{"formula": "VNiAsO₆", "sg": "P-31c", "xc": "r2SCAN+U", "nearest-neighbour As–O distance [Å]": 1.83, "nearest-neighbour V–O distance [Å]": 1.87, "nearest-neighbour Ni–O distance [Å]": 2.11}
{"formula": "Ga₂AsP(100) [zincblende (110)] covered by Ti₃Se₄(10-10)", "xc": "r2SCAN+rVV10", "remark": "this method failed a lab check: work of separation", "work per unit area to separate the interface into two free surfaces [J/m²]": 1.12}
{"formula": "NiAuO2", "sg": "P63/mmc", "xc": "r2SCAN+U", "m(Ni) [μ_B]": 1.41, "m(Au) [μ_B]": -0.14, "m(O) [μ_B]": -0.07}
{"formula": "InZnTi₄O₂", "sg": "P-6m2", "xc": "r²SCAN", "mean atomic volume [Å³ per atom]": 13.6}
{"formula": "NbTiZr₂", "sg": "P4/mmm", "xc": "r²SCAN", "net magnetization [μB/atom]": 0.00}
{"formula": "In₂BP₃", "sg": "I-4m2", "xc": "HSE06", "theoretical bandgap energy [eV]": 1.07}
{"formula": "interface between crystalline hafnium and a-Al₂O₃, interfacial oxygen 4.5 nm⁻²", "xc": "r2SCAN with HSE06 band edges", "remark": "a learned potential made the glass; doubtful", "hole Schottky barrier [eV]": 4.699}
{"formula": "YKS₂", "sg": "R-3m", "case": "+2% biaxial strain in the (11-20) plane, other dimensions held", "xc": "r²SCAN", "mean nearest-neighbour (NN) spacing [Å]": 2.896, "shortest center-to-vertex distance in the K coordination polyhedron [Å]": 3.245, "first-shell K bond distance (max.) [Å]": 3.275}
{"formula": "AuPd₃Ca₂", "sg": "R-3m", "xc": "r²SCAN", "Fermi-level DOS projected onto Ca 3d orbitals (per eV per Ca atom)": 0.26, "Fermi-level DOS projected onto Pd 4d orbitals (per eV per Pd atom)": 0.24, "Fermi-level DOS projected onto Au 5d orbitals (per eV per Au atom)": 0.082}
{"formula": "2H-SnS₂", "sg": "P-3m1", "xc": "LDA", "theoretical bandgap energy [eV]": 1.07, "experimental value": "band gap = 2.28 eV (single crystal, 300 K, indirect, XPS and IPES)"}
{"formula": "LaYAl2O6", "sg": "P4/mmm", "xc": "PBEsol", "formation enthalpy [eV atom⁻¹]": -3.39}
{"formula": "Pd₉La₂Sr", "sg": "R-3m", "xc": "r²SCAN", "plasma energy ħω_p [eV]": 2.47, "RMS Fermi velocity [×10⁵ m/s]": 3.36, "ρ0λ product [×10⁻¹⁶ Ω m²]": 30.4, "ħω_p,min [eV]": 1.45, "Drude plasma energy (maximum over directions) [eV]": 2.84, "ρλ product along the best axis [×10⁻¹⁶ Ω m²]": 23.7}
{"formula": "LiSr₂O₂I", "sg": "R-3m", "xc": "SevenNet-l3i5 (machine-learned potential)", "shear modulus (VRH average) [GPa]": 18.56, "VRH Young's modulus [GPa]": 48.72, "C11 [GPa]": 76.40, "C12 [GPa]": 32.88, "C13 [GPa]": 21.81, "C33 [GPa]": 83.77}
{"formula": "Hf₃Mn₂S₈", "sg": "C2/m", "xc": "HSE06", "electronic dielectric constant": 7.12, "real part of the refractive index": 2.67, "double refraction": 0.209, "sub-bandgap reflectance": 0.207, "αel [Å³ per formula unit]": 44.7}
{"formula": "Pd₃Ni₂H", "sg": "I4/mmm", "xc": "r²SCAN", "mean atomic volume [Å³ per atom]": 11.5}
{"formula": "Sn₂CrTl₃Se₆", "sg": "C2/m", "xc": "HSE06", "theoretical bandgap energy [eV]": 0.00}